When La4N2S3 in Pnnm is calculated with HSE, the unit cell volume is 429.3 Å³, the number of atoms in the cell is 18 and the volume per atom is 23.85 Å³.
We ran r²SCAN on Ga2S2Sc4Si2SrY in Pmmn and found that its conventional cell volume is 495.1 Å³ and its number of formula units Z is 2.
When LaCuAl3 in I4mm is calculated with GGA-PBEsol, the cell volume V is 191.9 Å³ and the number of formula units Z is 2.
When F6ScY in Fm-3m is calculated with MS-B86bl, the unit cell volume (32 atoms) is 609.5 Å³ and the volume per atom is 19.05 Å³.
We ran PET-OMat-S (machine-learned potential) on CHf2N2Ti in Imm2 and found that its unit cell volume (12 atoms) is 136.0 Å³.
We ran PET-OMat-S (machine-learned potential) on CaC2-III in C2/m and found that its cell volume V (12 atoms) is 196.4 Å³ and its volume per atom is 16.37 Å³.
We ran PET-OMat-S (machine-learned potential) on As3Ga3MgMn6 in P-6m2 and found that its unit-cell volume (Z = 1) is 186.5 Å³ and its volume per atom is 14.34 Å³.
When Al3LaPt in I4mm is calculated with r²SCAN, the cell volume V is 204.1 Å³ and the number of formula units Z is 2.